Computed values

Q: What does EAM (force field) give for rhombohedral Ti3Mo2 (space group R-3m)?
A: The unit cell volume (hexagonal axes) is 252.1 Å³, the number of formula units Z is 3 and the volume per atom is 16.81 Å³.

Q: What does PET-OMat-S (machine-learned potential) give for tetragonal RbNaTe (space group P4/nmm)?
A: The unit cell volume (Z = 2) is 230.7 Å³ and the volume per atom is 38.45 Å³.

Q: What does DFT (r2SCAN) give for tetragonal Hf5Fe2Cu (space group P4/mmm)?
A: The unit cell volume (Z = 4) is 563.8 Å³.

Task: estimate the DFT (PBEsol) result for monoclinic Ag4Zn2TiGeTe8 (space group C2).
Answer: conventional cell volume 942.5 Å³ and number of atoms in the cell 32

Task: estimate the DFT (PBE) result for MnCu7Sb4 (space group Amm2).
Answer: unit-cell volume (24 atoms) 403.2 Å³

Q: What does PET-OMat-S (machine-learned potential) give for tetragonal NiAgCu2 (space group I4/mmm)?
A: The volume of the conventional unit cell (8 atoms) is 103.7 Å³.

Q: What does PET-MAD-S 1.6 (machine-learned potential) give for trigonal ScGa5N6 (space group P3m1)?
A: The unit cell volume (Z = 1) is 142.4 Å³.

Q: What does r2SCAN+rVV10 give for orthorhombic Ir2Se2BrCl (space group Pmm2)?
A: The unit cell volume (6 atoms) is 132.9 Å³.

Task: estimate the DFT (r2SCAN) result for monoclinic Cd2Hg3ZnS6 (space group Cm).
Answer: cell volume (24 atoms) 591.6 Å³ and volume per atom 24.65 Å³

Q: What does DFT (r2SCAN) give for orthorhombic HfV2N3 (space group Immm)?
A: The conventional cell volume is 121.6 Å³, the number of atoms in the cell is 12 and the volume per atom is 10.13 Å³.

Task: estimate the vdW-DF-C09 result for Ni3Si (space group Pm-3m).
Answer: cell volume 41.75 Å³ and number of atoms in the cell 4

Q: What does r2SCAN+rVV10 give for Nb2Ir2GaBi (space group I-42d)?
A: The unit cell volume is 465.0 Å³, the number of formula units Z is 4 and the volume per atom is 19.38 Å³.

Q: What does DFT (LDA) give for monoclinic Cu2ZnIn2Se3S2 (space group Cm)?
A: The unit cell volume (20 atoms) is 437.4 Å³.

Task: estimate the r2SCAN+D3(BJ) result for rhombohedral SnPt2Se6 (space group R-3).
Answer: conventional cell volume (hexagonal axes, Z = 3) 628.7 Å³ and volume per atom 23.28 Å³

Task: estimate the r2SCAN+U result for CaNiP2O7 (space group P21/c).
Answer: unit cell volume 504.2 Å³ and number of formula units Z 4

Task: estimate the DFT (PBEsol) result for monoclinic Cs2CaCd2S4 (space group C2/m).
Answer: unit cell volume (18 atoms) 503.7 Å³